Calculated properties

Sc5CuAl4 (space group P4/mmm) / r2SCAN meta-GGA / calculated energy gap 0.00 eV
intermetallic ZnPdAu₆ (space group I4/mmm, tetragonal), lattice fixed to that of CdPdAu₆ / DFT (PBEsol) / calculated energy gap 0.00 eV
intermetallic La₄PdCu₃ (space group Pmm2, orthorhombic) / r2SCAN meta-GGA / bulk modulus K 53 GPa
CrAl (space group Fd-3m), +3% biaxial strain in the (110) plane, other dimensions held / DFT (PBEsol) / average nearest-neighbor distance 2.556 angstrom / shortest Al–neighbor distance in the first coordination shell 2.580 angstrom / longest Al–neighbour distance in the first coordination sphere 2.609 angstrom
indium plutonium chloride InPuCl₅ (space group P1, triclinic) / r2SCAN+U / energy above the hull (EAH) 91 meV per atom / mass per unit volume 4.33 g/cm³
magnesium manganese iron oxide MgMnFeO₄ (space group P4₁22, tetragonal) / r2SCAN+U / spin splitting between the valence band edges 1.07 eV / spin splitting between the conduction band edges 2.13 eV
intermetallic Ca₅Au₄Bi (space group P4/mmm, tetragonal) / r2SCAN meta-GGA / lightness (L*) 83 / CIE 1976 a* coordinate 3 / yellowness (b*) 23 / C*_ab 23
barium aluminum sulfide BaAl₂S₄ (space group Cccm, orthorhombic) / r2SCAN+rVV10 / energy above the hull (EAH) 0.0 meV per atom / cohesive energy E_c 4.88 eV atom⁻¹ / mass per unit volume 3.00 g/cm³
Ba₁₀F₂MgMn₆O₂₄ (space group P1, triclinic) / r2SCAN+U / average partial charge on barium by Bader partitioning 1.64 e / average partial charge on magnesium by Bader partitioning 1.73 e / average partial charge on manganese by Bader partitioning 1.90 e / average partial charge on oxygen by Bader partitioning -1.16 e / average partial charge on fluorine by Bader partitioning -0.88 e
Bi2SeS2 (space group R-3m), holes / HSE06 + spin-orbit coupling / peak thermoelectric power factor per relaxation time at 300 K 28 ×10¹⁰ W/(m K² s) / peak thermoelectric power factor per relaxation time at 600 K 61 ×10¹⁰ W/(m K² s) / peak thermoelectric power factor per relaxation time at 900 K 94 ×10¹⁰ W/(m K² s)
Zn₀.₄₈Ge₀.₂₄W₀.₂In₀.₀₈O₁.₆₈ glass / r2SCAN meta-GGA (remark: a learned potential made the glass) / low-frequency dielectric constant 11.5
Ba₂OTe (space group P4/nmm, tetragonal), native Ba interstitial / r2SCAN+rVV10 with HSE06 band edges / number of unpaired electrons per defect of charge +2 0.00 / number of unpaired electrons per defect of charge +1 1 / number of unpaired electrons per defect of charge 0 2